Calculated properties

Hf₂Bi in P4/nmm, no. 129 / r2SCAN meta-GGA / unit cell volume 149.2 Å³ / number of formula units Z 2
TiPd₆Cu₂ in C2/m, no. 12 / r2SCAN meta-GGA / unit cell volume (18 atoms) 255.6 Å³
Be4ZnTe5 in I-4m2 / GFN1-xTB (tight binding) / unit cell volume 456.6 Å³ / number of formula units Z 2
PdCuGa₂ in Fm3̄m, no. 225 / DFT (PBEsol) / unit cell volume 221.6 Å³ / number of formula units Z 4
PbCuNiF6 in P-31c / r2SCAN+U / unit cell volume 256.3 Å³ / number of atoms in the cell 18 / volume per atom 14.24 Å³
Y₄Zn₃Ga in R3̄m, no. 166 / PET-OMat-S (machine-learned potential) / unit cell volume (hexagonal axes) 549.7 Å³ / number of atoms in the cell 24
Y₂O₂ClBr in P4mm, no. 99 / DFT (PBEsol) / unit cell volume 109.5 Å³ / number of formula units Z 1
HfZrSn2S8 in P3m1 / PBE+D3(BJ) / unit cell volume 267.5 Å³ / number of formula units Z 1
Li3TeSe3Cl in R3m / r2SCAN+rVV10 / unit cell volume (hexagonal axes, Z = 3) 606.5 Å³ / volume per atom 25.27 Å³
Zr₅Cd₂C₃ in R3̄m, no. 166 / TM / unit cell volume (hexagonal axes, Z = 3) 512.0 Å³
C18H18FNO in P-1 / r2SCAN+rVV10 / unit cell volume (78 atoms) 669.2 Å³
weberite-type Na₂MgGaF₇ / r2SCAN meta-GGA / unit cell volume (44 atoms) 533.7 Å³ / volume per atom 12.13 Å³
CoNiCuAl₃ in Cmcm, no. 63 / DFT (PBEsol) / unit cell volume (24 atoms) 291.9 Å³ / volume per atom 12.16 Å³
RbAu in F4̄3m, no. 216 / DFT (PBE) / unit cell volume 499.8 Å³ / number of atoms in the cell 8
GeTa4Te4 in Ibam / r2SCAN+rVV10 / unit cell volume (36 atoms) 960.1 Å³ / volume per atom 26.67 Å³
BaPt4In6 in I-42m / DFT (PBEsol) / unit cell volume 495.3 Å³ / number of atoms in the cell 22
HgZn₃Te₃S in Cm, no. 8 / WC / unit cell volume 430.8 Å³ / number of formula units Z 2
C₁₀H₈CdN₂O₄S in P4̄2₁m, no. 113 / r2SCAN+rVV10 / unit cell volume 554.3 Å³ / number of atoms in the cell 52 / volume per atom 10.66 Å³
AgAu5In4Sb4 in P-1 / BEEF-vdW / unit cell volume 366.0 Å³ / number of atoms in the cell 14
Nb₂O₅ in Cm, no. 8 / r2SCAN+rVV10 / unit cell volume 532.8 Å³ / number of formula units Z 6
V₅Al in P4/mmm, no. 123 / DFT (PBEsol) / unit cell volume 79.93 Å³ / number of atoms in the cell 6
LiFeSi₄O₁₀ in P2/c, no. 13 / r2SCAN+U / unit cell volume (32 atoms) 445.4 Å³
TiSi in Cmmm, no. 65 / DFT-LDA / unit cell volume (4 atoms) 55.12 Å³ / volume per atom 13.78 Å³
SnPbSi₆ in R3m, no. 160 / PET-OMAD-S (machine-learned potential) / unit cell volume (hexagonal axes, Z = 3) 567.0 Å³